First-principles data

[optB88-vdW] monoclinic HfZr₂TiSe₈ (space group P2/m): unit cell volume (12 atoms) = 299.2 Å³
[PET-MAD-S 1.6 (machine-learned potential)] monoclinic ZnCd₂C₃N₆ (space group C2/m): unit-cell volume (Z = 2) = 293.4 Å³
[PET-OMat-S+D3(BJ) (machine-learned potential)] In3GaTe2S2 (space group P3m1): conventional cell volume = 234.8 Å³, number of atoms in the cell = 8, volume per atom = 29.35 Å³
[SevenNet-0 (machine-learned potential)] rhombohedral CaNi₃ (space group R-3m): volume of the unit cell (hexagonal axes) = 203.3 Å³, number of formula units Z = 3, volume per atom = 16.94 Å³